[r2SCAN+U] Rb2WF6 (P-3m1): Weiss temperature = -0.79 K
[r2SCAN+U] Na2NiMn2O6 (C2/m): Weiss temperature = -31 K
[r2SCAN] Y2CoAl3 (R-3m): Weiss temperature = 35 K
[r2SCAN] RhGeF6 (P-1): Weiss temperature = 1.2 K